r2SCAN predicts that CsKC₂ [Pnma] has a unit cell volume of 436.0 Å³, a number of formula units Z of 4 and a volume per atom of 27.25 Å³.
r2SCAN+rVV10 gives CaAl₄ [I4/mmm] a unit cell volume of 209.1 Å³ and a number of formula units Z of 2.